Q: What does SOGGA give for Ru1 Ta2 W4 (R-3m, no. 166)?
A: The unit-cell volume (hexagonal axes, 21 atoms) is 331.8 Å³.

Task: estimate the revTPSS result for cubic rubidium hexabromotellurate(IV).
Answer: unit-cell volume (Z = 4) 1325 Å³

Task: estimate the r2SCANh result for Mg5 N12 Sr1 Zn12 (P-31m, no. 162).
Answer: unit-cell volume 339.0 Å³ and number of atoms in the cell 30

Q: What does HSE06 hybrid DFT give for Ti6ZnSn (Pm-3)?
A: The unit-cell volume is 135.5 Å³, the number of formula units Z is 1 and the volume per atom is 16.94 Å³.

Q: What does r2SCAN meta-GGA give for Ba3PdSc2O7 (P4/mmm)?
A: The unit-cell volume is 204.1 Å³ and the number of atoms in the cell is 13.

Task: estimate the PET-OMAD-S (machine-learned potential) result for Al1 As1 B3 Sb3 (R3m, no. 160).
Answer: unit-cell volume (hexagonal axes) 456.0 Å³ and number of atoms in the cell 24

Task: estimate the DFT (PBE) result for As1 Ga4 P2 Sb1 (Pm, no. 6).
Answer: unit-cell volume 190.3 Å³, number of atoms in the cell 8 and volume per atom 23.79 Å³

Task: estimate the vdW-DF-cx result for antifluorite sodium monosulfide (Fm-3m, no. 225).
Answer: unit-cell volume 283.0 Å³ and number of atoms in the cell 12